Calculated properties

At the r2SCAN+D3(BJ) level, trigonal HfSeTe (P3m1) (+1.2% uniaxial strain parallel to [11-20]) shows a cell volume per atom of 28 Å³/atom.
At the r2SCAN+rVV10 level, triclinic C<sub>30</sub>H<sub>18</sub>F<sub>4</sub> (P-1) shows a mean Bader effective charge Q<sub>B</sub> of C of 0.06 e, a mean Bader effective charge Q<sub>B</sub> of H of 0.06 e and a mean Bader effective charge Q<sub>B</sub> of F of -0.70 e.
According to r2SCAN meta-GGA, Ba5Al5Si (P-6m2) (remark: metallic, and in good metals electrons carry most of the heat) has a bulk-to-shear modulus ratio of 1.75, a longitudinal sound velocity of 3.76 km s⁻¹, a shear-wave speed c<sub>s</sub> of 2.14 km s⁻¹, an average speed of sound of 2.38 km s⁻¹, a Debye temperature of 225 K and an amorphous limit of the lattice thermal conductivity of 0.45 W/(m·K).
At the r2SCAN+rVV10 level, Pd3AgAuZn4Al (P4mm) shows a modulus of elasticity in shear of 31 GPa and a modulus of elasticity in tension of 86 GPa.
At the DFT (PBEsol) level, tetragonal K<sub>4</sub>Sn<sub>4</sub>As<sub>2</sub>BiSb (I4mm) shows a formation energy from the elements of -0.2 eV per atom.
At the r2SCAN meta-GGA level, tetragonal Hf<sub>2</sub>FePdBi<sub>2</sub> (I-42d) shows a cell volume per atom of 21 Å³/atom.
At the r2SCAN meta-GGA level, hexagonal MgPtIn (P-62m) shows an elastic tensor component C<sub>11</sub> of 157 GPa, an elastic tensor component C<sub>12</sub> of 106 GPa, an elastic tensor component C<sub>13</sub> of 87.2 GPa, an elastic tensor component C<sub>33</sub> of 77.5 GPa and an elastic tensor component C<sub>44</sub> of 47.2 GPa.
According to r2SCAN with HSE06 band edges, F<sub>Se</sub> in tetragonal La<sub>4</sub>Si<sub>2</sub>O<sub>7</sub>Se<sub>3</sub> (I4<sub>1</sub>/amd) (lattice site 4a (0 0.75 0.12), growth environment most favourable for its incorporation) has an energy of formation for net charge +1 with the electron chemical potential at the VBM of -1.29 eV and an energy of formation for net charge 0 with the electron chemical potential at the VBM of 1.94 eV.
At the r2SCAN+rVV10 level, tetragonal BaWC<sub>2</sub> (P4/nmm) shows a cell volume per atom of 18 Å³/atom.
At the r2SCAN meta-GGA level, Ag<sub>Pd</sub> in tetragonal Pd<sub>2</sub>AuZn<sub>3</sub> (P4/mmm) (25% Ag substitution) shows an a-axis lattice constant of 2.991 angstrom, a length of lattice vector c of 9.907 angstrom, a mean dopant-site bond length (CN = 12) of 2.787 angstrom and a per-atom volume change ΔV/V<sub>0</sub> of 1.726 %.
At the r2SCAN meta-GGA level, hexagonal Y<sub>3</sub>RhGa<sub>5</sub> (P-62m) shows an absorptive part of the interband relative permittivity at 3 eV of 17 and an absorptive part of the interband relative permittivity at 5 eV of 9.3.
At the WC level, CdHgZnSe3 (Cm) (remark: doubtful: the gap is so narrow that the bands may be crossed or inverted) shows a theoretical band-gap energy of 0.0 eV.
According to r2SCAN meta-GGA, monoclinic Nb<sub>2</sub>V<sub>4</sub>O<sub>9</sub> (Cc) has a B<sub>0</sub> of 176 GPa.
According to r2SCAN meta-GGA, orthorhombic Rh<sub>5</sub>GaSn<sub>2</sub> (Pbam) has a volume-normalized absorption cross section of a small nanosphere in water (400–700 nm) of 16 μm²/μm³ and a volume-normalized absorption cross section of a small nanosphere in water (700–1350 nm) of 3.6 μm²/μm³.
At the r2SCAN meta-GGA level, monoclinic LiMgAlSi<sub>3</sub>As<sub>6</sub> (P2<sub>1</sub>) shows a volumetric mass density of 3.68 g/cm³ and a cohesive energy of 3.55 eV per atom.
According to HSE06 + spin-orbit coupling, Al0.25Ga0.75As0.375Sb0.625/In0.5Al0.375Ga0.125As on InP(001) has a valence band step from In<sub>0.5</sub>Al<sub>0.375</sub>Ga<sub>0.125</sub>As to Al<sub>0.25</sub>Ga<sub>0.75</sub>As<sub>0.375</sub>Sb<sub>0.625</sub> of 0.608 eV and a theoretical bandgap of In<sub>0.5</sub>Al<sub>0.375</sub>Ga<sub>0.125</sub>As of 1.19 eV.
According to r2SCAN meta-GGA, monoclinic YMnSi<sub>2</sub> (P2<sub>1</sub>/m) has an Y 4d PDOS at E<sub>F</sub> (states/eV/Y atom) of 0.48, a Mn 3d PDOS at E<sub>F</sub> (states/eV/Mn atom) of 0.68 and a Si 3p PDOS at E<sub>F</sub> (states/eV/Si atom) of 0.14.
At the HSE06 hybrid DFT level, trigonal Ag<sub>2</sub>NiO<sub>3</sub> (P-3m1) shows a max abs(m) in Ni atomic spheres of 1.51 Bohr magnetons, a max abs(m) in O atomic spheres of 0.67 Bohr magnetons and a max abs(m) in Ag atomic spheres of 0.31 Bohr magnetons.
According to rev-vdW-DF2, rhombohedral CuBiSeTe (R-3m) has a cell volume per atom of 27 Å³/atom.
According to r2SCAN meta-GGA, BaF₆Nb (P1̄, no. 2) has an antiferromagnetic ordering temperature of 0.78 K, a mean-field ordering temperature of 1.7 K and a Θ<sub>CW</sub> of -1.5 K.
At the HSE06 hybrid DFT level, tetragonal LiZnCdGaSe<sub>4</sub> (I-4) (ε<sub>biax</sub> = +0.75% in the (110) plane) shows a m<sub>e</sub>* of 0.17 m_0.
At the r2SCAN + spin-orbit coupling level, Rb2BaCaCl6 (P21/c) shows an E<sub>g</sub> (r2SCAN+SOC) of 6.13 eV.
When the interface of SiO2 with Si is measured, the conduction band offset is 3.25 eV (SiO2's edge is the higher, thermally grown amorphous SiO2 on Si). When the interface of SiO2 with Si (amorphous) is measured, the valence band offset is 4.9 eV (Si's edge is the higher, film, hole barrier from silicon into the oxide). According to r2SCAN+rVV10 with HSE06 band edges, SiO<sub>2</sub>(101) [P4<sub>1</sub>2<sub>1</sub>2] with a cubic Si(111) overlayer has a valence band step from SiO<sub>2</sub> to Si of 4.17 eV and a conduction band step from SiO<sub>2</sub> to Si of -2.27 eV.
According to r2SCAN meta-GGA, monoclinic Sc<sub>2</sub>Hf<sub>4</sub>Sn<sub>3</sub>N<sub>3</sub> (C2/c) has a per-atom electron population of the occupied Sc(3d) states of 1.8, an occupied Sc 3d band center relative to the Fermi level of -2.81 eV, a per-atom electron population of the occupied Hf(5d) states of 2.8, an occupied Hf 5d band center relative to the Fermi level of -3.30 eV, a per-atom electron population of the occupied Sn(5s) states of 1.4 and an occupied Sn 5s band center relative to the Fermi level of -8.00 eV.